Simulation summary

[r2SCAN] KBaPdH3 (space group P63/mmc): energy above the hull (EAH) = 50 meV per atom, cohesive energy (E_coh) = 2.78 eV per atom, crystallographic density Dx = 4.27 g/cm³
[r2SCAN] Ba2H6V (space group Fm-3m, no. 225): energy above the hull (EAH) = 0.0 meV per atom, cohesive energy (E_coh) = 3.12 eV per atom, crystallographic density Dx = 4.14 g/cm³
[r2SCAN] Ac2CaIrO6 (space group P21/c, no. 14): energy above the hull (EAH) = 0.0 meV per atom, cohesive energy (E_coh) = 6.12 eV per atom, crystallographic density Dx = 9.04 g/cm³, formation enthalpy with spin-orbit coupling = -2.803 eV per atom
[r2SCAN+rVV10] Cs6GaBi3 (space group P21/m): energy above the hull (EAH) = 0.0 meV per atom, cohesive energy (E_coh) = 2.09 eV per atom, crystallographic density Dx = 5.46 g/cm³, formation enthalpy with spin-orbit coupling = -0.557 eV per atom
[r2SCAN+U+rVV10] Li2MnGeBr6 (space group R3): energy above the hull (EAH) = 32 meV per atom, crystallographic density Dx = 4.14 g/cm³
[r2SCAN] F9Na2PuRb3 (space group P-3m1, no. 164): energy above the hull (EAH) = 51 meV per atom, cohesive energy (E_coh) = 4.30 eV per atom, crystallographic density Dx = 4.44 g/cm³, formation enthalpy with spin-orbit coupling = -3.276 eV per atom
[r2SCAN] Ra2AcSbO6 (space group R-3): energy above the hull (EAH) = 0.0 meV per atom, cohesive energy (E_coh) = 5.37 eV per atom, crystallographic density Dx = 8.60 g/cm³, formation enthalpy with spin-orbit coupling = -2.756 eV per atom
[r2SCAN+rVV10] ordered Fr2Te0.5Se0.5 (space group P4/mmm, no. 123): energy above the hull (EAH) = 28 meV per atom, crystallographic density Dx = 5.45 g/cm³, formation enthalpy with spin-orbit coupling = -1.185 eV per atom